Ca2CdAs2 (Cmc21), holes | HSE06 with spin–orbit coupling | Seebeck coefficient at 900 K (doping 1e+18 per cm³) 621 μV/K | Seebeck coefficient at 900 K (doping 1e+19 per cm³) 424 μV/K | Seebeck coefficient at 900 K (doping 1e+20 per cm³) 238 μV/K | Seebeck coefficient at 900 K (doping 1e+21 per cm³) 106 μV/K
Sr2CeO4 (Pbam), hole transport | r²SCAN with spin–orbit coupling | Seebeck coefficient at 900 K (doping 1e+18 per cm³) 812 μV/K | Seebeck coefficient at 900 K (doping 1e+19 per cm³) 613 μV/K | Seebeck coefficient at 900 K (doping 1e+20 per cm³) 415 μV/K | Seebeck coefficient at 900 K (doping 1e+21 per cm³) 219 μV/K
Ba4SrTe5 (R-3m), electrons | r²SCAN with spin–orbit coupling | Seebeck coefficient at 900 K (doping 1e+18 per cm³) -622 μV/K | Seebeck coefficient at 900 K (doping 1e+19 per cm³) -424 μV/K | Seebeck coefficient at 900 K (doping 1e+20 per cm³) -231 μV/K | Seebeck coefficient at 900 K (doping 1e+21 per cm³) -89 μV/K
La3RhO6 (R-3), hole transport | r²SCAN with spin–orbit coupling (remark: The undoped crystal's own electrons and holes change the coefficient by 10 μV/K or more up to 10¹⁸ per cm³ at 900 K, and the second set's often at heavier doping and lower temperature too. Those values hang on the gap, and on giving electrons and holes the same relaxation time. r2SCAN usually makes a gap too narrow. HSE06 gives these bands a gap of 3.23 eV; The holes are so heavy that they may hop rather than move in bands, which the calculation assumes) | Seebeck coefficient at 900 K (doping 1e+18 per cm³) 748 μV/K | Seebeck coefficient at 900 K (doping 1e+19 per cm³) 626 μV/K | Seebeck coefficient at 900 K (doping 1e+20 per cm³) 428 μV/K | Seebeck coefficient at 900 K (doping 1e+21 per cm³) 231 μV/K
Ba3B2N4 (P212121), electron carriers | r²SCAN with spin–orbit coupling | Seebeck coefficient at 900 K (doping 1e+18 per cm³) -659 μV/K | Seebeck coefficient at 900 K (doping 1e+19 per cm³) -460 μV/K | Seebeck coefficient at 900 K (doping 1e+20 per cm³) -264 μV/K | Seebeck coefficient at 900 K (doping 1e+21 per cm³) -92 μV/K
CuGeON (Pmc21), hole transport | r²SCAN with spin–orbit coupling (remark: The undoped crystal's own electrons and holes change the coefficient by 10 μV/K or more up to 10¹⁸ per cm³ at 900 K, and the second set's often at heavier doping and lower temperature too. Those values hang on the gap, and on giving electrons and holes the same relaxation time. r2SCAN usually makes a gap too narrow. HSE06 gives these bands a gap of 2.30 eV) | Seebeck coefficient at 900 K (doping 1e+18 per cm³) 675 μV/K | Seebeck coefficient at 900 K (doping 1e+19 per cm³) 500 μV/K | Seebeck coefficient at 900 K (doping 1e+20 per cm³) 303 μV/K | Seebeck coefficient at 900 K (doping 1e+21 per cm³) 122 μV/K
alpha-ThCl4, electron carriers | HSE06 with spin–orbit coupling (remark: The electrons are so heavy that they may hop rather than move in bands, which the calculation assumes) | Seebeck coefficient at 900 K (doping 1e+18 per cm³) -876 μV/K | Seebeck coefficient at 900 K (doping 1e+19 per cm³) -678 μV/K | Seebeck coefficient at 900 K (doping 1e+20 per cm³) -480 μV/K | Seebeck coefficient at 900 K (doping 1e+21 per cm³) -280 μV/K
BiN2F5 (Immm), holes | r²SCAN with spin–orbit coupling (remark: The holes are so heavy that they may hop rather than move in bands, which the calculation assumes) | Seebeck coefficient at 900 K (doping 1e+18 per cm³) 887 μV/K | Seebeck coefficient at 900 K (doping 1e+19 per cm³) 689 μV/K | Seebeck coefficient at 900 K (doping 1e+20 per cm³) 490 μV/K | Seebeck coefficient at 900 K (doping 1e+21 per cm³) 291 μV/K
Nd2O2(CN2) (P-3m1), hole transport | hybrid DFT (HSE06) | Seebeck coefficient at 900 K (doping 1e+18 per cm³) 845 μV/K | Seebeck coefficient at 900 K (doping 1e+19 per cm³) 646 μV/K | Seebeck coefficient at 900 K (doping 1e+20 per cm³) 448 μV/K | Seebeck coefficient at 900 K (doping 1e+21 per cm³) 252 μV/K
CaAl2Se4 (Cccm), electron carriers | r²SCAN with spin–orbit coupling | Seebeck coefficient at 900 K (doping 1e+18 per cm³) -722 μV/K | Seebeck coefficient at 900 K (doping 1e+19 per cm³) -524 μV/K | Seebeck coefficient at 900 K (doping 1e+20 per cm³) -329 μV/K | Seebeck coefficient at 900 K (doping 1e+21 per cm³) -149 μV/K
C6H4CdN4S2 (P21/m), electron carriers | HSE06 with spin–orbit coupling | Seebeck coefficient at 900 K (doping 1e+18 per cm³) -770 μV/K | Seebeck coefficient at 900 K (doping 1e+19 per cm³) -572 μV/K | Seebeck coefficient at 900 K (doping 1e+20 per cm³) -373 μV/K | Seebeck coefficient at 900 K (doping 1e+21 per cm³) -169 μV/K
Ti3GeO8 (C222), electron carriers | HSE06 with spin–orbit coupling | Seebeck coefficient at 900 K (doping 1e+18 per cm³) -694 μV/K | Seebeck coefficient at 900 K (doping 1e+19 per cm³) -495 μV/K | Seebeck coefficient at 900 K (doping 1e+20 per cm³) -298 μV/K | Seebeck coefficient at 900 K (doping 1e+21 per cm³) -114 μV/K
HfCuSiAs (P4/nmm), hole transport | r²SCAN with spin–orbit coupling (remark: The undoped crystal's own electrons and holes change the coefficient by 10 μV/K or more up to 10²¹ per cm³ at 300 K, up to 10²¹ at 600 K and up to 10²¹ at 900 K, and the second set's often at heavier doping and lower temperature too. Those values, of which some even have their sign reversed, hang on the overlap, and on giving electrons and holes the same relaxation time. r2SCAN can close a real gap) | Seebeck coefficient at 900 K (doping 1e+18 per cm³) -18 μV/K | Seebeck coefficient at 900 K (doping 1e+19 per cm³) -18 μV/K | Seebeck coefficient at 900 K (doping 1e+20 per cm³) -18 μV/K | Seebeck coefficient at 900 K (doping 1e+21 per cm³) -16 μV/K
CdI2-type MgI2 (P-3m1), hole transport | HSE06 with spin–orbit coupling | Seebeck coefficient at 900 K (doping 1e+18 per cm³) 724 μV/K | Seebeck coefficient at 900 K (doping 1e+19 per cm³) 526 μV/K | Seebeck coefficient at 900 K (doping 1e+20 per cm³) 329 μV/K | Seebeck coefficient at 900 K (doping 1e+21 per cm³) 147 μV/K
SnB2S4 (Cccm), holes | HSE06 with spin–orbit coupling | Seebeck coefficient at 900 K (doping 1e+18 per cm³) 682 μV/K | Seebeck coefficient at 900 K (doping 1e+19 per cm³) 484 μV/K | Seebeck coefficient at 900 K (doping 1e+20 per cm³) 287 μV/K | Seebeck coefficient at 900 K (doping 1e+21 per cm³) 105 μV/K
Cs2Pt3Se4 (Fmmm), hole transport | r²SCAN with spin–orbit coupling | Seebeck coefficient at 900 K (doping 1e+18 per cm³) 685 μV/K | Seebeck coefficient at 900 K (doping 1e+19 per cm³) 495 μV/K | Seebeck coefficient at 900 K (doping 1e+20 per cm³) 302 μV/K | Seebeck coefficient at 900 K (doping 1e+21 per cm³) 136 μV/K
Mg2ZnSe2S (Cmc21), electron carriers | HSE06 with spin–orbit coupling | Seebeck coefficient at 900 K (doping 1e+18 per cm³) -435 μV/K | Seebeck coefficient at 900 K (doping 1e+19 per cm³) -243 μV/K | Seebeck coefficient at 900 K (doping 1e+20 per cm³) -88 μV/K
MgB2C2 (Cmce), hole transport | HSE06 with spin–orbit coupling | Seebeck coefficient at 900 K (doping 1e+18 per cm³) 755 μV/K | Seebeck coefficient at 900 K (doping 1e+19 per cm³) 557 μV/K | Seebeck coefficient at 900 K (doping 1e+20 per cm³) 359 μV/K | Seebeck coefficient at 900 K (doping 1e+21 per cm³) 166 μV/K
CoO2H (R-3m), electrons | r²SCAN+U with spin–orbit coupling | Seebeck coefficient at 900 K (doping 1e+18 per cm³) -839 μV/K | Seebeck coefficient at 900 K (doping 1e+19 per cm³) -641 μV/K | Seebeck coefficient at 900 K (doping 1e+20 per cm³) -443 μV/K | Seebeck coefficient at 900 K (doping 1e+21 per cm³) -251 μV/K
InGa3N4 (Cm), hole transport | r²SCAN with spin–orbit coupling | Seebeck coefficient at 900 K (doping 1e+18 per cm³) 750 μV/K | Seebeck coefficient at 900 K (doping 1e+19 per cm³) 553 μV/K | Seebeck coefficient at 900 K (doping 1e+20 per cm³) 359 μV/K | Seebeck coefficient at 900 K (doping 1e+21 per cm³) 188 μV/K
inverse spinel Zn2SnO4 (Imma), hole transport | HSE06 with spin–orbit coupling | Seebeck coefficient at 900 K (doping 1e+18 per cm³) 796 μV/K | Seebeck coefficient at 900 K (doping 1e+19 per cm³) 597 μV/K | Seebeck coefficient at 900 K (doping 1e+20 per cm³) 398 μV/K | Seebeck coefficient at 900 K (doping 1e+21 per cm³) 196 μV/K
La4N2Te2Se (C2/m), hole transport | HSE06 with spin–orbit coupling | Seebeck coefficient at 900 K (doping 1e+18 per cm³) 644 μV/K | Seebeck coefficient at 900 K (doping 1e+19 per cm³) 460 μV/K | Seebeck coefficient at 900 K (doping 1e+20 per cm³) 270 μV/K | Seebeck coefficient at 900 K (doping 1e+21 per cm³) 110 μV/K
Ga2AlSb3 (I-4m2), hole transport | HSE06 with spin–orbit coupling | Seebeck coefficient at 900 K (doping 1e+18 per cm³) 534 μV/K | Seebeck coefficient at 900 K (doping 1e+19 per cm³) 366 μV/K | Seebeck coefficient at 900 K (doping 1e+20 per cm³) 186 μV/K | Seebeck coefficient at 900 K (doping 1e+21 per cm³) 74 μV/K
GaAl3N4 (Pmn21), electron carriers | HSE06 with spin–orbit coupling | Seebeck coefficient at 900 K (doping 1e+18 per cm³) -480 μV/K | Seebeck coefficient at 900 K (doping 1e+19 per cm³) -285 μV/K | Seebeck coefficient at 900 K (doping 1e+20 per cm³) -116 μV/K